Computed values

MgFeF$_6$ (Cmmm) by r2SCAN+U → cell volume (32 atoms) 393.3 Å³
CuCo7 (P4/mmm) by PBEsol → cell volume 83.90 Å³, number of formula units Z 1
CsAsO$_2$ (Pbcm) by r2SCAN → cell volume (Z = 4) 363.4 Å³
Ag3BiF8 (P2) by r2SCAN → cell volume 222.6 Å³, number of atoms in the cell 12, volume per atom 18.55 Å³